DFT results

Cr3Hf2Ta3C8 (P2/m) by PET-OMat-S (machine-learned potential) → cell volume V (16 atoms) 170.5 Å³, volume per atom 10.65 Å³
CoAuS2 (P2/c, No. 13) by DFT (PBEsol) → cell volume V 128.0 Å³, number of atoms in the cell 8
LiKTe (P4/nmm, No. 129) by DFT (LDA) → cell volume V (Z = 2) 165.6 Å³
KCO3 (C2/c) by DFT (PBEsol) → cell volume V 624.4 Å³, number of formula units Z 8
PdCo2Si2 (P4/mbm, No. 127) by MACE-MPA-0 (machine-learned potential) → cell volume V 116.6 Å³, number of atoms in the cell 10
Sc4PAsBiSb (P2/m, No. 10) by PET-OMat-S (machine-learned potential) → cell volume V 182.5 Å³, number of atoms in the cell 8, volume per atom 22.81 Å³
BAl3N2As2 (Cmm2, No. 35) by PET-OMat-S (machine-learned potential) → cell volume V (Z = 2) 225.1 Å³, volume per atom 14.07 Å³
Zr2Se3 (R-3) by r2SCAN+rVV10 → cell volume V (hexagonal axes) 700.5 Å³, number of formula units Z 6
HfWS2Se2 (P-6m2, No. 187) by PBE+D3(BJ) → cell volume V (6 atoms) 122.8 Å³
Zr5HfN6 (C2/m, No. 12) by DFT (r2SCAN) → cell volume V (24 atoms) 287.4 Å³
Cu7Nb (Fm-3m, No. 225) by HISS (remark: doubtful) → cell volume V 421.0 Å³, number of atoms in the cell 32, volume per atom 13.16 Å³
V2LiNaO6 (C2/c, No. 15) by DFT (PBEsol) → cell volume V 538.7 Å³, number of formula units Z 4